{"formula": "Pt₃Tl", "sg": "#194", "xc": "r2SCAN meta-GGA", "density [g/cm³]": 19.42, "energy above competing phases [meV/atom]": 93, "cohesive energy [eV/atom]": 4.79, "states at Fermi level [per eV per atom]": 0.88}
{"formula": "glassy GeAsS (atomic ratio Ge:As:S = 28:36:36)", "xc": "r2SCAN+rVV10", "remark": "a learned potential made the glass", "density [g/cm³]": 3.87}
{"formula": "glassy GeTeSeS (atomic ratio Ge:Te:Se:S = 33:29:7:31)", "xc": "r2SCAN+rVV10", "remark": "a learned potential made the glass", "density [g/cm³]": 4.15}
{"formula": "glassy SbTeS (atomic ratio Sb:Te:S = 24:26:50)", "xc": "r2SCAN+rVV10", "remark": "a learned potential made the glass", "density [g/cm³]": 4.45}
{"formula": "HgCd₂TeSe₂", "sg": "#44", "xc": "r2SCAN meta-GGA", "density [g/cm³]": 6.33, "energy above competing phases [meV/atom]": 36}
{"formula": "Cu₂GeSe₃", "sg": "#9", "xc": "r2SCAN meta-GGA", "density [g/cm³]": 5.61, "energy above competing phases [meV/atom]": 12, "cohesive energy [eV/atom]": 3.50, "measured": "Cu2GeSe3 (Imm2): density = 5.57 g/cm³"}
{"formula": "SrGa₂Sn₃", "sg": "#62", "xc": "r2SCAN meta-GGA", "density [g/cm³]": 5.82, "energy above competing phases [meV/atom]": -2, "cohesive energy [eV/atom]": 3.23, "states at Fermi level [per eV per atom]": 0.01}
{"formula": "LaGaOSe₂", "sg": "#29", "xc": "r2SCAN meta-GGA", "density [g/cm³]": 5.76, "energy above competing phases [meV/atom]": -12, "cohesive energy [eV/atom]": 4.99}
{"formula": "LuWN₃", "sg": "#62", "xc": "r2SCAN meta-GGA", "density [g/cm³]": 11.62, "cohesive energy [eV/atom]": 6.46, "states at Fermi level [per eV per atom]": 0.002}
{"formula": "In₂GeSe", "sg": "#122", "xc": "r2SCAN+rVV10", "density [g/cm³]": 5.42, "energy above competing phases [meV/atom]": 13, "cohesive energy [eV/atom]": 3.32}
{"formula": "Sr₃B₂N₄", "sg": "#221", "xc": "r2SCAN meta-GGA", "density [g/cm³]": 3.81, "energy above competing phases [meV/atom]": 7, "cohesive energy [eV/atom]": 5.38, "measured": "Sr3B2N4 (α, cubic, Im-3m): density = 3.8 g/cm³ (calculated from X-ray cell)"}
{"formula": "ZnCdS2", "sg": "P4/mmm", "case": "1 + 1 superlattice", "xc": "r2SCAN meta-GGA", "density [g/cm³]": 5.428, "mean distance to the nearest neighbour [Å]": 2.644, "lattice constant a [Å]": 3.741, "lattice constant c [Å]": 5.288, "mean distance from Cd to its 6 nearest neighbours [Å]": 2.645, "mean distance from Zn to its 6 nearest neighbours [Å]": 2.645}
{"formula": "Sc4MgMn", "sg": "F-43m", "xc": "r2SCAN meta-GGA", "density [g/cm³]": 3.13, "energy above competing phases [meV/atom]": 70, "cohesive energy [eV/atom]": 3.49, "states at Fermi level [per eV per atom]": 0.85}
{"formula": "Ag2MgSnSe4", "sg": "Pc", "xc": "r2SCAN meta-GGA", "density [g/cm³]": 5.11, "energy above competing phases [meV/atom]": -5, "cohesive energy [eV/atom]": 3.19}
{"formula": "glassy Zn₁₅.₄Sn₁₃.₃In₁₁.₇O₅₉.₆", "xc": "r2SCAN+rVV10", "remark": "a learned potential made the glass", "density [g/cm³]": 6.44}
{"formula": "AlGeTe₃", "sg": "#162", "xc": "r2SCAN meta-GGA", "density [g/cm³]": 5.11, "energy above competing phases [meV/atom]": 5, "cohesive energy [eV/atom]": 3.16}